DFT results

When Zn$_{6}$S$_{2}$TeSe$_{3}$ in P1 is calculated with Stillinger-Weber (force field), the cell volume (Z = 1) is 273.8 Å³.
We ran r2SCAN on SnGa$_{3}$Ru$_{4}$ in P4/mmm and found that its unit-cell volume is 113.8 Å³ and its number of atoms in the cell is 8.
We ran r2SCAN on Sr$_{3}$BaH$_{4}$N$_{4}$ in Imm2 and found that its conventional cell volume is 380.1 Å³ and its number of formula units Z is 2.
We ran r2SCAN on Pd3Pb2Te2 in R-3m and found that its cell volume V (hexagonal axes, 21 atoms) is 496.6 Å³.
When Zn$_{3}$IrRh$_{2}$Zr$_{3}$ in P$\bar{6}$2m is calculated with r2SCAN, the unit cell volume is 151.7 Å³, the number of formula units Z is 1 and the volume per atom is 16.85 Å³.
When MnNiS$_{2}$ in P6$_{3}$mc is calculated with HSE06, the volume of the unit cell (8 atoms) is 127.8 Å³.
We ran r²SCAN+rVV10 on ZrPdCl$_{6}$ in C2/c and found that its volume of the unit cell is 852.2 Å³ and its number of atoms in the cell is 32.
When PbGaNaO$_{4}$ in I$\bar{4}$ is calculated with r2SCAN, the volume of the conventional unit cell (14 atoms) is 231.3 Å³.
We ran HSE06 on CaTl2Br4 in C2/m and found that its cell volume V (14 atoms) is 512.2 Å³.
We ran r²SCAN+U on AgFeSe$_{2}$O$_{8}$ in C2/m and found that its unit cell volume (24 atoms) is 329.3 Å³.
We ran r2SCAN on MoHfSb in I4/mmm and found that its cell volume V (Z = 4) is 253.3 Å³.
We ran LDA on ordered CaSe$_{0.5}$Te$_{0.5}$ in P4/mmm and found that its unit cell volume (4 atoms) is 109.8 Å³ and its volume per atom is 27.45 Å³.
When Cr$_{2}$Mo$_{2}$C$_{3}$ in C2/m is calculated with OFR2, the volume of the unit cell is 147.0 Å³ and the number of atoms in the cell is 14.
We ran PBEsol on Cd$_{3}$AgLa$_{2}$ in P$\bar{6}$m2 and found that its unit cell volume is 147.4 Å³ and its number of atoms in the cell is 6.
We ran MACE-MPA-0 (machine-learned potential) on ordered ZnSe$_{0.5}$Te$_{0.5}$ in P3m1 and found that its cell volume is 106.9 Å³ and its number of atoms in the cell is 4.
We ran PET-MAD-S 1.6 (machine-learned potential) on VTaC$_{2}$ in P$\bar{6}$m2 and found that its cell volume V (4 atoms) is 47.77 Å³.